| formula | space group | theory | remark | result |
|---|---|---|---|---|
| C₃₆W₃₅ | Cm | r²SCAN | - | net magnetic moment 0.00 μB per formula unit |
| CaLaNiO4 | I4mm | r2SCAN+U | the magnetic order is undecided | magnetic moment 1.00 μB per formula unit |